{"formula": "AuI", "sg": "P42/ncm", "case": "holes", "xc": "HSE06 with spin–orbit coupling", "Seebeck coefficient at 900 K (doping 1e+18 per cm³) [μV/K]": 559, "Seebeck coefficient at 900 K (doping 1e+19 per cm³) [μV/K]": 363, "Seebeck coefficient at 900 K (doping 1e+20 per cm³) [μV/K]": 186, "Seebeck coefficient at 900 K (doping 1e+21 per cm³) [μV/K]": 101}